monoclinic Sn₂STe [No. 8] by PET-MAD-S 1.6 (machine-learned potential) -> cell volume (8 atoms) 234.8 Å³
cubic ScRhPtZn [No. 216] by PET-OMat-S (machine-learned potential) -> unit cell volume (Z = 4) 249.5 Å³
orthorhombic Mn₂Ir [No. 63] by DFT (r2SCAN) -> unit cell volume 165.8 Å³, number of atoms in the cell 12
CsCl-type CsBr [Pm-3m] by r²SCAN+rVV10, at 300 K with vibrations -> unit cell volume 80.18 Å³, number of atoms in the cell 2